Calculated properties

At the r2SCAN level, RbLiSnCl6 [P312, #149] shows a min. optical phonon freq. at Γ (imag. as negative) of 49.87 cm⁻¹.
At the r2SCAN level, YB [P4/mmm] (remark: metallic, and in good metals electrons carry most of the heat) shows a B/G of 1.30, a longitudinal elastic wave velocity (v_l) of 5.72 km s⁻¹, a transverse elastic wave velocity v_t of 3.53 km s⁻¹, a mean sound speed of 3.89 km s⁻¹, a Debye characteristic temperature of 438 K and a κ_L,min of 1.0 W/m·K.
At the r2SCAN level, Mg6ZnFeO8 [P4/mmm, #123] shows an average spin moment per Fe atom including induced moments of 3.9 μB.
At the PBEsol level, the Hf2VCN2(11-20) surface [P3m1, #156] (slab thickness = 6.3 Å) shows a mean density of states in a window of roughly ±0.2 eV centred on E_F of 0.483 states/eV per atom.
According to r2SCAN+rVV10, Ba3AlAs3 [Cmce, #64] (600 K) has a cutoff frequency for 50% of the phonon heat transport of 26 cm⁻¹ and a cutoff frequency for 90% of the phonon heat transport of 74 cm⁻¹.
At the r2SCAN level, the interface between W3Mn and HfO2 (remark: a learned potential made the glass; this method failed a lab check: effective work function on HfO₂) shows an effective work function (EWF) of 3.88 eV.
According to PBEsol, BaV2PdO8 [P-3, #147] ((11-20) plane strained biaxially by -1%) has a V/N of 13.8 Å³ per atom.
At the r2SCAN+rVV10 with HSE06 band edges level, a substitutional Li impurity at the Cu site (LiCu) in CuC2N3 (copper(I) dicyanamide) [Cmcm, #63] (atomic chemical potentials pinned by the products of host decomposition) (remark: Its formation energy is below zero at every Fermi level, so either the crystal takes up this defect in bulk, or a competing phase that would limit it isn't listed) shows a defect formation energy E^f for a mid-gap Fermi level of -0.23 eV.
According to r2SCAN, KH2PO4 [P2/c] has a hole mass 12° off the a-axis of 17 m₀.
At the r2SCAN level, ZrCoZnIn [F-43m, #216] shows a B/G of 2.30, a longitudinal elastic wave velocity (v_l) of 4.64 km s⁻¹, a transverse elastic wave velocity v_t of 2.43 km s⁻¹, a mean sound speed of 2.72 km s⁻¹, a Debye characteristic temperature of 318 K and a κ_L,min of 0.82 W/m·K.
At the SCAN level, Hg3AsS4Cl [P63mc] shows a ΔH_f of -0.30 eV per atom.
At the r2SCAN+rVV10 level, melt-quenched amorphous C-Si-H (31 at.% Si and 18 at.% H, balance C, 2.512 g/cm3) (remark: a learned potential made the glass) shows a Cahill minimum lattice thermal conductivity at 300 K of 1.7 W/m·K, a high-temperature k_min from the Cahill model of 2.7 W/m·K, a longitudinal elastic wave speed of 10.1 km s⁻¹ and a transverse sound velocity of 6.18 km s⁻¹.
According to HSE06, CoMnN2 [R3m, #160] has a calculated spin-resolved band gap (one channel) of 1.49 eV.
At the GW (G₀W₀@r2SCAN) level, Sr4SnO6 [R-3c] shows a calculated band-gap energy of 5.31 eV.
At the r2SCAN+rVV10 level, the In5Te6(110) surface [C2/m, #12] shows an E_vac − E_F of 4.58 eV.
According to r2SCAN+U, BaAg2CuV2O8 [P-1, #2] has a magnetisation μ_0M of 0.061 T.
At the r2SCAN+U level, CoAl2TiO6 [R3, #146] shows a ρ of 4.54 g/cm^3 and an energy relative to competing phases of 61 meV per atom.
According to r2SCAN, IrInGe [P4/nmm, #129] has a ΔH_f of -0.27 eV per atom.
At the r2SCAN level, Sc5MgAg4 [P4/mmm, #123] shows an interband part of Im ε(ω) at a photon energy of 0.5 eV of 53, an interband part of Im ε(ω) at a photon energy of 0.75 eV of 22, an interband part of Im ε(ω) at a photon energy of 1 eV of 13, an interband part of Im ε(ω) at a photon energy of 1.25 eV of 12, an interband part of Im ε(ω) at a photon energy of 1.5 eV of 11 and an interband part of Im ε(ω) at a photon energy of 2 eV of 8.3.
According to r2SCAN+SOC, TiTaGe [P4/nmm, #129] has a V/N of 16.1 Å³ per atom.
According to PET-OMat-S (machine-learned potential), SrCaFe2O4 [I4/mmm, #139] has a stiffness matrix element C44 of 30.84 GPa, a ν_VRH of 0.266, a v_L (polycrystal) of 6.131 km s⁻¹, an isotropic aggregate V_S of 3.465 km s⁻¹ and a Debye temperature derived from elastic moduli of 480.4 K.
At the PET-OMAD-S (machine-learned potential) level, Mg2ScPd2 [C2/m, #12] (remark: without LO-TO splitting) shows a highest phonon wavenumber at q = 0 (without LO–TO splitting) of 279 cm⁻¹.
At the r2SCAN level, Ca6TaO8 [Fm-3m] shows a B_0 of 110 GPa.
According to r2SCAN+rVV10, Ce(HPO3)2 [P-3m1, #164] has a modulus of elasticity in shear of 17.2 GPa, a Young's modulus E of 44.5 GPa, a Poisson ratio (ν) of 0.29, a ρ of 3.36 g/cm^3, a B of 21.6 GPa and a universal anisotropy of 5.9.